Computed values

- YCoIn2 [C2/m]: r2SCAN meta-GGA volume of the unit cell 1382 Å³, number of atoms in the cell 64
- titanium carbosilicide MAX phase: DFT (PBEsol) volume of the unit cell (Z = 2) 140.9 Å³
- K2TcI6 [P21/c]: r2SCAN+rVV10 volume of the unit cell 687.2 Å³, number of formula units Z 2, volume per atom 38.18 Å³
- BaTiTe3 [P63/mmc]: SevenNet-0 (machine-learned potential) volume of the unit cell (Z = 2) 320.8 Å³, volume per atom 32.08 Å³